At the r2SCAN level, FeIr3 (space group I4/mmm) shows a unit-cell volume of 110.3 Å³ and a number of formula units Z of 2. At the PBE level, hcp Pt shows a cell volume V of 31.46 Å³ and a number of atoms in the cell of 2. According to PET-OMat-S (machine-learned potential), cubic HfSi (space group F4̄3m) has a unit cell volume (Z = 4) of 222.0 Å³. According to r2SCAN, monoclinic Cr₃NiP₄ (space group Pm) has a unit cell volume of 101.4 Å³ and a number of atoms in the cell of 8. At the HSE06 level, rhombohedral Mo₂GaC (space group R3m) shows a volume of the unit cell (hexagonal axes) of 156.0 Å³ and a number of formula units Z of 3. According to r²SCAN+D3(BJ), Li2IrBr6 (space group R-3) has a cell volume V (hexagonal axes, Z = 3) of 649.4 Å³ and a volume per atom of 24.05 Å³. At the r2SCAN level, orthorhombic Hf₂WPt (space group Cmmm) shows a unit cell volume of 144.8 Å³ and a number of atoms in the cell of 8. At the PBE level, Bi4As (space group I4/mmm) shows a unit cell volume (10 atoms) of 294.2 Å³. According to r2SCAN, YThSi2 (space group Cmcm) has a cell volume (Z = 4) of 367.0 Å³ and a volume per atom of 22.94 Å³. According to LDA, tetragonal V₃NbNi₂ (space group P4/mmm) has a cell volume (6 atoms) of 75.28 Å³. At the r²SCAN+rVV10 level, Zn(NH2)F (space group Pmm2) shows a cell volume V (Z = 1) of 45.60 Å³ and a volume per atom of 9.120 Å³. At the MACE-MPA-0 (machine-learned potential) level, monoclinic BaSnSb₂O₈ (space group C2/m) shows a conventional cell volume of 420.0 Å³ and a number of formula units Z of 2. At the HSEsol level, Cd2SeTe (space group R-3m) shows a cell volume (hexagonal axes) of 587.9 Å³ and a number of formula units Z of 6. At the r2SCAN level, tetragonal BaZn(O₂)₂ (space group I4̄2d) shows a cell volume V (Z = 4) of 358.3 Å³. According to r2SCAN, triclinic CsTaOBrCl₃ (space group P1) has a unit cell volume of 202.5 Å³ and a number of atoms in the cell of 7. According to r2SCAN, tetragonal SrCrF₄ (space group I4/mcm) has a cell volume V (24 atoms) of 351.6 Å³.